Bi4SnIn2Ba2 (No. 12) was studied in r2SCAN+rVV10, where its worst-axis ρ0λ equals 83.8 ×10⁻¹⁶ Ω m².

InHfMg2 (No. 123) was studied in r2SCAN, where its worst-axis ρ0λ equals 17.5 ×10⁻¹⁶ Ω m².

Within r2SCAN, FeMn2GeN (No. 123) is found to have a worst-axis ρ0λ of 16.7 ×10⁻¹⁶ Ω m² and a degree of transport spin polarisation of 28 %.

Within r2SCAN, ZnNi9Co2 (No. 123) is found to have a worst-axis ρ0λ of 11.1 ×10⁻¹⁶ Ω m² and a degree of transport spin polarisation of 59 %.